First-principles data

| formula | symmetry | method | remark | result |
|---|---|---|---|---|
| delafossite CuGaO2 | R-3m | GGA-PBEsol | - | unit cell volume (hexagonal axes, Z = 3) 131.3 Å³; volume per atom 10.94 Å³ |
| CaZrSb$_2$ | #227 | r²SCAN | - | unit cell volume 1811 Å³; number of atoms in the cell 64; volume per atom 28.29 Å³ |
| AgSe | #12 | LDA | doubtful: it relaxed to a cell whose proportions differ from the given one's by over 8% | unit cell volume 153.3 Å³; number of formula units Z 4; volume per atom 19.17 Å³ |
| MgTi$_2$Pd$_3$ | #123 | SOGGA | - | unit cell volume (Z = 1) 90.42 Å³; volume per atom 15.07 Å³ |
| LiMnTe$_2$ | #33 | r²SCAN | - | unit cell volume (16 atoms) 485.3 Å³ |
| spinel cadmium indium selenide | - | r²SCAN | - | unit cell volume (Z = 8) 1497 Å³ |
| GaSiO$_3$ | #1 | r²SCAN | - | unit cell volume (20 atoms) 297.6 Å³; volume per atom 14.88 Å³ |
| CsSn5 | P6/mmm | r2SCAN+rVV10 | - | unit cell volume 198.0 Å³; number of atoms in the cell 6 |
| Sr$_4$TiN$_4$ | #2 | r²SCAN | - | unit cell volume 330.8 Å³; number of atoms in the cell 18 |
| WC-type molybdenum mononitride | #187 | rSCAN | - | unit cell volume 20.14 Å³; number of formula units Z 1; volume per atom 10.07 Å³ |
| ZrTa$_3$Zn$_2$ | #42 | GGA-PBEsol | - | unit cell volume (24 atoms) 405.5 Å³ |
| Ag$_4$Cl$_2$IBr | #82 | LDA | - | unit cell volume 438.3 Å³; number of formula units Z 2; volume per atom 27.40 Å³ |
| SrNiC | #131 | PET-OMat-S (machine-learned potential) | - | unit cell volume 109.1 Å³; number of formula units Z 2; volume per atom 18.18 Å³ |
| hafnium digermanide | #63 | SevenNet-0 (machine-learned potential) | - | unit cell volume (Z = 4) 218.1 Å³ |
| Zn$_7$S$_5$SeTe | #160 | r²SCAN | - | unit cell volume (hexagonal axes) 738.6 Å³; number of atoms in the cell 42 |
| CrIrTe | #63 | HSE06+D3(BJ) | - | unit cell volume 220.3 Å³; number of formula units Z 4 |